## CoNiSi4 in I41/amd, no. 141
PBEsol results
volume of the conventional unit cell (Z = 4): 305.2 Å³
volume per atom: 12.72 Å³

## Ba3N in P6322, no. 182
r2SCAN results
unit cell volume: 303.2 Å³
number of atoms in the cell: 8

## CsRb3H4Po4 in Imm2, no. 44
r2SCAN results
cell volume: 840.7 Å³
number of formula units Z: 2

## BaTi2HfO6 in P4/mmm, no. 123
r2SCAN results
unit cell volume: 118.5 Å³
number of formula units Z: 1
volume per atom: 11.85 Å³

## rock-salt RbF in Fm-3m
r2SCAN results
volume of the conventional unit cell (Z = 4): 179.0 Å³

## Hf6PtIn2 in P-62m, no. 189
r2SCAN results
cell volume V: 192.7 Å³
number of atoms in the cell: 9
volume per atom: 21.41 Å³

## CePtSi in I41md, no. 109
HSE06 results
unit-cell volume: 242.1 Å³
number of formula units Z: 4

## Ta2Cr in P4/nmm, no. 129
PBEsol results
unit-cell volume (6 atoms): 93.33 Å³

## ZrNbN2 in P3m1, no. 156
LDA results
conventional cell volume: 54.68 Å³
number of formula units Z: 1

## RhCo in Pm-3m
LDA results
remark: not the ground state
unit cell volume (2 atoms): 23.89 Å³

## Mg4Sc6HfZr in I4/mmm, no. 139
HISS results
unit cell volume: 570.1 Å³
number of atoms in the cell: 24

## NbTiSi in P-62m, no. 189
mBEEF results
volume of the conventional unit cell: 140.5 Å³
number of atoms in the cell: 9
volume per atom: 15.62 Å³

## MnP-type CrP
PBEsol results
cell volume V (8 atoms): 93.80 Å³

## ordered Nb0.5Ta1.5Pt in Pmc21, no. 26
LDA results
volume of the conventional unit cell: 200.8 Å³
number of atoms in the cell: 12

## ScMo2O6 in P21/c, no. 14
r2SCAN results
unit cell volume: 203.9 Å³
number of atoms in the cell: 18

## Cu3In2Sb4 in P3, no. 143
r2SCAN+rVV10 results
cell volume (Z = 8): 1846 Å³